Calculated properties

## ZrNb2Ga2 [P4/mbm]
DFT-r2SCAN results
bare Drude plasma energy: 4.15 eV
minimum unscreened ħω_p over polarizations: 3.30 eV
lowest-energy plasmon: 18.39 eV
solar absorptance of an opaque sample: 47 %
visible light transmission (VLT) through a 10 nm film: 26 %
width of the energy range where the principal components of Re ε differ in sign: 0.00 eV

## Laves phase Bi$_2$Rb
optB88-vdW results
enthalpy of formation: -0.40 eV per atom

## Al$_5$Mn$_4$Ni [P4/mmm]
WC results
near-Fermi-level density of states (DOS, window half-width ≈ 0.2 eV): 0.520 states/eV per atom
spin polarization near E$_F$: -30.17 %
maximum local spin moment: 2.415 μB

## Cu$_2$S$_3$Sn [Fdd2]
DFT-r2SCAN results
electric field gradient V$_{zz}$ at Sn: -11.3 ×10²¹ V/m²
EFG asymmetry (Sn): 0.64

## Cu$_5$SbY [P4/mmm]
DFT-r2SCAN results
remark: doubtful: it relaxed to a cell whose proportions differ from the given one's by over 8%
calculated band gap E$_g$: 0.00 eV

## Al$_2$SZr$_4$ [C2/m]
DFT-r2SCAN results
mean atomic volume: 20.0 A^3/atom

## Al$_2$NbTa$_2$ [P4/mbm]
DFT-r2SCAN results
lightness (L*): 75
a* (CIELAB colour): -1
b* coordinate in CIELAB colour space: 0.00
C*$_{ab}$: 2

## ErMn6Ge6 [P6/mmm]
DFT-r2SCAN results
remark: metallic, and in good metals electrons carry most of the heat
B/G: 1.38
longitudinal sound velocity: 5.67 km s⁻¹
transverse sound velocity: 3.44 km s⁻¹
v$_m$: 3.80 km s⁻¹
Debye temperature θ$_D$: 465 K
amorphous limit of the lattice thermal conductivity: 1.2 W/m·K

## Sr4SbNTe [Cmcm]
r²SCAN + SOC results
remark: The undoped crystal's own electrons and holes change the coefficient by 10 μV/K or more up to 10¹⁹ per cm³ at 900 K, and the second set's often at heavier doping and lower temperature too. Those values hang on the gap, and on giving electrons and holes the same relaxation time. r2SCAN usually makes a gap too narrow. HSE06 gives these bands a gap of 1.09 eV
intrinsic electrical conductivity divided by the relaxation time at 600 K: 0.0043 ×10¹⁸ per Ω m s
intrinsic electrical conductivity divided by the relaxation time at 900 K: 0.079 ×10¹⁸ per Ω m s

## TaS4I [C2/c]
DFT-HSE06 results
calculated band gap including spin-orbit coupling: 0.00 eV

## GdLiNiPb [F$\bar{4}$3m]
DFT-r2SCAN results
separation of the two highest valence bands in the VBM spin channel: 0.00 eV

## MnSn3Te4 [Cmmm]
DFT-HSE06 results
calculated band gap E$_g$: 0.00 eV

## IInMgO$_6$ [P$\bar{3}$1c]
DFT-r2SCAN results
In quadrupolar coupling constant C$_Q$ (absolute value): 162 MHz
highest NQR transition frequency for In: 27.1 MHz
electric field gradient V$_{zz}$ at I: 1.83 ×10²¹ V/m²
EFG asymmetry (I): 0.00
I quadrupolar coupling constant C$_Q$ (absolute value): 30.5 MHz
highest NQR transition frequency for I: 9.16 MHz

## NbNi12Zn3 [P4/mmm]
DFT-r2SCAN results
bulk modulus: 202 GPa

## geikielite (MgTiO3) [R-3]
DFT-r2SCAN results
mean Bader charge on magnesium atoms: 1.76 e
mean Bader charge on titanium atoms: 2.32 e
mean Bader charge on oxygen atoms: -1.36 e

## F$_6$NiTi [R$\bar{3}$], at T = 600 K
r²SCAN+U results
50% quantile of the κ$_L$-weighted phonon frequency distribution: 75 cm⁻¹
90% quantile of the κ$_L$-weighted phonon frequency distribution: 276 cm⁻¹

## V3P6O20 [C2221]
r²SCAN+U results
E$_{hull}$: 29 meV atom⁻¹
density: 2.68 g/cm³

## CrIr$_6$Zr [P4/mmm]
MACE-MPA-0 (machine-learned potential) results
mean atomic volume: 15.0 A^3/atom

## AlHNaP [P6$_3$mc], P = 5 GPa
DFT-r2SCAN results
mean atomic volume: 15.6 A^3/atom

## GeS2 [Ibam]
rev-vdW-DF2 results
density: 2.93 g/cm³
energy relative to the most stable decomposition products: 41 meV atom⁻¹
measured: GeS2 (phase not stated): density = 2.94 g/cm³ (287 K)

## Hf$_2$N$_4$Zr$_3$ [P$\bar{3}$m1]
DFT-r2SCAN results
plasma energy ħω_p: 3.88 eV
√⟨v_F²⟩: 4.02 ×10⁵ m/s
ρ$_{0λ}$ product: 15.0 ×10⁻¹⁶ Ω m²
minimum plasma frequency: 3.56 eV
highest plasma frequency ω$_p$ in any direction: 4.04 eV
ρλ product along the best axis: 14.4 ×10⁻¹⁶ Ω m²

## Mn$_2$Na$_6$O$_{15}$V$_4$ [P2/c]
r²SCAN+U results
band gap pressure coefficient: -51.4 meV/GPa
calculated derivative of the band gap with respect to ln V: 3.28 eV
calculated hydrostatic deformation potential of the lowest direct gap (dE/d ln V): 3.27 eV
log-log slope of magnetic moment versus volume: -0.03
bulk modulus (K): 63.9 GPa

## Gd$_2$Ni$_2$O$_5$ [P2$_1$/m]
r²SCAN+U results
magnetic moment: 0.00 Bohr magnetons per atom

## MgF$_2$(110)/rhombohedral GeTe(11$\bar{2}$0) interface
r²SCAN+rVV10 with HSE06 band edges results
valence band offset ΔE$_v$ (positive if lower in the substrate): -6.55 eV
conduction band offset ΔE$_c$ (positive if lower in the substrate): 2.37 eV

## Al$_3$GaGe$_2$W$_3$ [C2]
DFT-r2SCAN results
C$_{44}$: 78.1 GPa
C$_{55}$: 89.0 GPa
C$_{66}$: 134 GPa
C$_{15}$: 1.2 GPa
C$_{25}$: 2.8 GPa
C$_{35}$: 7.6 GPa

## VO2 [C2/c], transition: Curie
HSE06 fit to orders results
Curie-Weiss temperature from HSE06 energy mapping: -5 K
measured: VO2 (rutile, P42/mnm): Curie-Weiss temperature = -720 K (magnetic susceptibility)

## Cs$_3$NaO$_8$ [C2/m]
DFT-r2SCAN results
Debye characteristic temperature from elastic data: 156.6 K

## CoRuP [Pnma]
r²SCAN + SOC results
spin magnetization μ₀M: 0.56 T

## rhombohedral AgBiSe$_2$ [R$\bar{3}$m], holes
r²SCAN + SOC results
remark: The undoped crystal's own electrons and holes change the coefficient by 10 μV/K or more up to 10¹⁸ per cm³ at 300 K, up to 10¹⁹ at 600 K and up to 10²⁰ at 900 K, and the second set's often at heavier doping and lower temperature too. Those values hang on the gap, and on giving electrons and holes the same relaxation time. r2SCAN usually makes a gap too narrow. HSE06 gives these bands a gap of 0.38 eV
S at carrier concentration 1e+18 cm⁻³ and T = 600 K: 143 uV/K
S at carrier concentration 1e+19 cm⁻³ and T = 600 K: 302 uV/K
S at carrier concentration 1e+20 cm⁻³ and T = 600 K: 285 uV/K
S at carrier concentration 1e+21 cm⁻³ and T = 600 K: 117 uV/K

## GaIn$_3$Sb$_4$ [Pmm2], neutral point defect Sb$_\text{i}$, 32-atom host supercell, chemical potentials taken from the elemental phases
DFT-r2SCAN results
remark: doubtful
E$_f$: 3.16 eV

## AgCl$_8$K$_2$Sb [P$\bar{1}$]
r²SCAN+rVV10 results
minimum Ag–Cl interatomic distance: 2.37 Å
minimum Sb–Cl interatomic distance: 2.37 Å
minimum K–Cl interatomic distance: 3.08 Å

## Co$_2$InZr$_2$ [P4/mbm], dilute Al solute
DFT-r2SCAN results
remark: it replaces Co
solution energy at the solubility limit: 0.75 eV
volume change of the host lattice: 6.0 Å³ per solute atom